## BaCeN₂ (P4/nmm, No. 129)
BEEF-vdW results
conventional cell volume (Z = 2): 171.7 Å³

## W2RhCo (I4/mmm)
HSE06 hybrid DFT results
unit cell volume (Z = 2): 109.2 Å³
volume per atom: 13.64 Å³

## LiAg₃O₂ (Ibam, No. 72)
r2SCAN meta-GGA results
volume of the conventional unit cell (24 atoms): 335.5 Å³
volume per atom: 13.98 Å³

## open-framework silicon (Si24)
GGA-PBEsol results
conventional cell volume (24 atoms): 519.6 Å³

## EuFe6In6 (Immm)
PBE+U results
unit cell volume: 463.8 Å³
number of formula units Z: 2
volume per atom: 17.84 Å³

## UCu₂Si₂ (I4/mmm, No. 139)
HSE06 hybrid DFT results
unit-cell volume: 161.6 Å³
number of atoms in the cell: 10
volume per atom: 16.16 Å³

## Ni₇Au (P4/mmm, No. 123)
GGA-PBE results
conventional cell volume (Z = 1): 94.47 Å³

## germanium(IV) sulfide (GeS₂) (I4̄2d, No. 122)
GGA-PBE results
unit cell volume (Z = 4): 305.3 Å³
volume per atom: 25.44 Å³